{"formula": "Ba1 Ga2 La1 Pd2", "sg": "P-3m1, #164", "xc": "DFT (r2SCAN)", "interband imaginary permittivity ε″ at 3 eV": 8.1, "interband imaginary permittivity ε″ at 5 eV": 3.7}
{"formula": "Ca2RhBi2", "sg": "C2/m", "xc": "r²SCAN+rVV10", "interband imaginary permittivity ε″ at 3 eV": 9.2, "interband imaginary permittivity ε″ at 5 eV": 6.6}
{"formula": "Fe4 V1 Zr1", "sg": "F-43m, #216", "xc": "DFT (r2SCAN)", "interband imaginary permittivity ε″ at 3 eV": 15, "interband imaginary permittivity ε″ at 5 eV": 9.7}
{"formula": "Ta1 Te4 Ti1", "sg": "P-3m1, #164", "xc": "r²SCAN+rVV10", "interband imaginary permittivity ε″ at 0.5 eV": 30, "interband imaginary permittivity ε″ at 0.75 eV": 22, "interband imaginary permittivity ε″ at 1 eV": 23, "interband imaginary permittivity ε″ at 1.25 eV": 14, "interband imaginary permittivity ε″ at 1.5 eV": 10, "interband imaginary permittivity ε″ at 2 eV": 6.7}
{"formula": "Ir2 Sn3 Ti3", "sg": "P-62m, #189", "xc": "DFT (r2SCAN)", "interband imaginary permittivity ε″ at 0.5 eV": 51, "interband imaginary permittivity ε″ at 0.75 eV": 46, "interband imaginary permittivity ε″ at 1 eV": 31, "interband imaginary permittivity ε″ at 1.25 eV": 30, "interband imaginary permittivity ε″ at 1.5 eV": 31, "interband imaginary permittivity ε″ at 2 eV": 30}
{"formula": "YGaSi", "sg": "Imma", "xc": "DFT (r2SCAN)", "interband imaginary permittivity ε″ at 0.5 eV": 55, "interband imaginary permittivity ε″ at 0.75 eV": 44, "interband imaginary permittivity ε″ at 1 eV": 39, "interband imaginary permittivity ε″ at 1.25 eV": 33, "interband imaginary permittivity ε″ at 1.5 eV": 31, "interband imaginary permittivity ε″ at 2 eV": 20}
{"formula": "Ag4 Ga2 La3", "sg": "C2/m, #12", "xc": "DFT (r2SCAN)", "interband imaginary permittivity ε″ at 0.5 eV": 63, "interband imaginary permittivity ε″ at 0.75 eV": 54, "interband imaginary permittivity ε″ at 1 eV": 37, "interband imaginary permittivity ε″ at 1.25 eV": 27, "interband imaginary permittivity ε″ at 1.5 eV": 21, "interband imaginary permittivity ε″ at 2 eV": 13}
{"formula": "H1 Ir1 La1 P1", "sg": "P4/nmm, #129", "xc": "DFT (r2SCAN)", "interband imaginary permittivity ε″ at 3 eV": 15, "interband imaginary permittivity ε″ at 5 eV": 7.5}
{"formula": "Ca1 Sn2 Y1", "sg": "Pmc2₁, #26", "xc": "DFT (r2SCAN)", "interband imaginary permittivity ε″ at 0.5 eV": 17, "interband imaginary permittivity ε″ at 0.75 eV": 18, "interband imaginary permittivity ε″ at 1 eV": 20, "interband imaginary permittivity ε″ at 1.25 eV": 12, "interband imaginary permittivity ε″ at 1.5 eV": 10, "interband imaginary permittivity ε″ at 2 eV": 15}
{"formula": "NiAs-type PtSb", "xc": "DFT (r2SCAN)", "interband imaginary permittivity ε″ at 0.5 eV": 47, "interband imaginary permittivity ε″ at 0.75 eV": 47, "interband imaginary permittivity ε″ at 1 eV": 49, "interband imaginary permittivity ε″ at 1.25 eV": 37, "interband imaginary permittivity ε″ at 1.5 eV": 32, "interband imaginary permittivity ε″ at 2 eV": 17}
{"formula": "Au6 Cu2 Pd1", "sg": "C2/m, #12", "xc": "DFT (r2SCAN)", "interband imaginary permittivity ε″ at 0.5 eV": 56, "interband imaginary permittivity ε″ at 0.75 eV": 24, "interband imaginary permittivity ε″ at 1 eV": 11, "interband imaginary permittivity ε″ at 1.25 eV": 8.5, "interband imaginary permittivity ε″ at 1.5 eV": 9.5, "interband imaginary permittivity ε″ at 2 eV": 11}
{"formula": "Ir9 Ta2 Ti1", "sg": "P4/mmm, #123", "xc": "DFT (r2SCAN)", "interband imaginary permittivity ε″ at 0.5 eV": 21, "interband imaginary permittivity ε″ at 0.75 eV": 21, "interband imaginary permittivity ε″ at 1 eV": 26, "interband imaginary permittivity ε″ at 1.25 eV": 40, "interband imaginary permittivity ε″ at 1.5 eV": 23, "interband imaginary permittivity ε″ at 2 eV": 32}